DFT results

Compound	Space group	Functional	Result
GeSiO4	Pc	MACE-MPA-0+D3(BJ) (machine-learned potential)	cell volume V 182.5 Å³; number of atoms in the cell 12; volume per atom 15.21 Å³
GeBi3SbS7	P3m1	LDA	cell volume V (12 atoms) 278.6 Å³; volume per atom 23.22 Å³